Computed values

compound  symmetry  functional  result
CaCu5-type LaCo$_{5}$  -  GGA-PBE  unit cell volume (Z = 1) 86.90 Å³
Gd3AuN  No. 221  r²SCAN  volume of the conventional unit cell (Z = 1) 110.9 Å³